Simulation summary

Within r²SCAN, NiIr3B3 (nickel iridium boride) (space group No. 148) is found to have a L* value of 77, a redness (a*) of 1, a b* of 6 and a chroma (C*ab) of 6.
Ag24OS7F8 (space group No. 146) was studied in evGW0 from r²SCAN, where its lowest direct quasiparticle bandgap at the evGW₀ level equals 1.34 eV.
Within v2-sregTM, OsGaO4 (osmium gallium oxide) (space group No. 14) is found to have an average DOS within approximately ±0.4 eV of the Fermi level of 0.545 states/eV per atom.
Within r²SCAN+rVV10, SrN2O6(100)/GaAs(100) is found to have an interface separation energy of 0.330 J m⁻², a shortest interatomic distance across the interface of 2.27 angstrom and an interface dipole potential of 0.0315 eV.
BaNp2F8 (barium neptunium fluoride) (space group No. 12) was studied in r²SCAN, where its net magnetization equals 0.00 μB per atom.
La2CuSb4 (lanthanum copper antimonide) (space group No. 115) was studied in r²SCAN, where its ρ (I ∥ a) at 300 K equals 19 μΩ cm and its resistivity ρc at T = 300 K equals 280 μΩ cm.
Cs3Ni3In5 intermetallic (space group No. 166) was studied in r²SCAN+rVV10, where its net magnetization equals 0.00 μB per atom.
Within GGA-PBEsol, PdP2O6 (space group No. 53) (uniaxial ε_[100] = +3%, ε⊥ = 0) is found to have a lowest optical phonon frequency at Γ (imaginary shown as negative) of 49.84 cm^-1.
LaTmS3 (space group P21/m) was studied in r²SCAN, where its compression modulus equals 80 GPa.
Within r²SCAN, La2PdAg3 intermetallic (space group No. 25) is found to have a hyperbolic window width of 0.00 eV and a ⟨ε2^inter⟩ (800–2500 nm) of 35.
Experimentally, SiC (phase not stated) has a surface ionisation energy of 6.5 eV (approximate value). Within r²SCAN, the 57R-carborundum(10-14) surface (terminated by Si (out of Si4C4), with C (out of SiC), Si (out of SiC), a half-occupied layer of Si4C4, 2 C (out of SiC2), 2 Si, C, Si, a half-occupied layer of C, SiC (out of Si2C) and Si beneath, from the bulk band edges) is found to have a surface ionization potential (IP) of 5.83 eV.
A Te-on-Al antisite defect (TeAl) in Al2SiTe (space group No. 122) was studied in DD-RSH-CAM, where its E(1+/0) - E_VBM equals 0.37 eV, its donor ionization energy (1+/0) equals 1.28 eV, its acceptor ionization energy (0/1-) equals 0.90 eV and its E_CBM - E(0/1-) equals 0.75 eV.